{"formula": "FrAuH2", "sg": "No. 166", "xc": "r²SCAN+rVV10", "enthalpy of formation [eV atom⁻¹]": -0.26}
{"formula": "Rb6BaI8", "sg": "No. 225", "xc": "r²SCAN+rVV10", "enthalpy of formation [eV atom⁻¹]": -1.76}
{"formula": "Y11Al2Ge8", "sg": "I4/mmm", "xc": "r2SCAN", "enthalpy of formation [eV atom⁻¹]": -0.92}
{"formula": "In6NP4As", "sg": "No. 146", "xc": "MACE-MPA-0+D3(BJ) (machine-learned potential)", "enthalpy of formation [eV atom⁻¹]": -0.12}
{"formula": "In2S (diindium sulfide)", "sg": "No. 166", "xc": "HSEsol", "enthalpy of formation [eV atom⁻¹]": -0.31}
{"formula": "Cs2GaPaSe5", "sg": "C2/m", "xc": "r²SCAN+rVV10", "enthalpy of formation [eV atom⁻¹]": -1.35}
{"formula": "LiCu2VSe3S", "sg": "No. 8", "xc": "LDA", "enthalpy of formation [eV atom⁻¹]": -0.67}
{"formula": "BSe (boron monoselenide)", "sg": "No. 194", "xc": "rev-vdW-DF2", "enthalpy of formation [eV atom⁻¹]": 1.00}
{"formula": "Al2SeS2", "sg": "No. 109", "xc": "r²SCAN+rVV10", "enthalpy of formation [eV atom⁻¹]": -1.15}
{"formula": "Ba2Ni2Sn3Sb", "sg": "No. 51", "xc": "r2SCAN", "enthalpy of formation [eV atom⁻¹]": -0.57}
{"formula": "TiPdZn2", "sg": "F-43m", "xc": "r2SCAN", "enthalpy of formation [eV atom⁻¹]": -0.42}
{"formula": "ZnIn6Sb2", "sg": "P-62m", "xc": "r²SCAN+rVV10", "enthalpy of formation [eV atom⁻¹]": 0.03}
{"formula": "KTlZnCl4", "sg": "No. 11", "xc": "r²SCAN+rVV10", "enthalpy of formation [eV atom⁻¹]": -1.65}
{"formula": "TlAsOF4", "sg": "No. 14", "xc": "r2SCAN", "enthalpy of formation [eV atom⁻¹]": -2.08}
{"formula": "NbWS3Se", "sg": "No. 11", "case": "atomically thin sheet, 1-layer slab", "xc": "HSE06+D3(BJ)", "remark": "doubtful: it includes the strain energy of another functional's geometry", "enthalpy of formation [eV atom⁻¹]": -0.88}
{"formula": "Co4GaSn3", "sg": "No. 47", "xc": "LDA", "remark": "doubtful: it includes the strain energy of another functional's geometry", "enthalpy of formation [eV atom⁻¹]": 0.16}
{"formula": "NaCmF4", "sg": "P3", "xc": "r2SCAN", "enthalpy of formation [eV atom⁻¹]": -3.86}
{"formula": "CsPbI2Br", "sg": "No. 62", "xc": "r²SCAN+D4", "enthalpy of formation [eV atom⁻¹]": -1.28}
{"formula": "Sr3S2Se", "sg": "No. 164", "xc": "r2SCAN", "enthalpy of formation [eV atom⁻¹]": -2.45}
{"formula": "ScTi2Ga4", "sg": "No. 139", "xc": "LDA", "remark": "doubtful: it includes the strain energy of another functional's geometry", "enthalpy of formation [eV atom⁻¹]": -0.59}
{"formula": "Rb4LiSn8TeBr19", "sg": "No. 3", "xc": "HSEsol", "enthalpy of formation [eV atom⁻¹]": -1.09}
{"formula": "KBa2P", "sg": "No. 160", "xc": "r²SCAN+rVV10", "enthalpy of formation [eV atom⁻¹]": -0.76}
{"formula": "Lu5Co3", "sg": "No. 130", "xc": "r2SCAN", "enthalpy of formation [eV atom⁻¹]": -0.08}
{"formula": "YZn3InO6", "sg": "No. 160", "xc": "r2SCAN", "enthalpy of formation [eV atom⁻¹]": -2.00}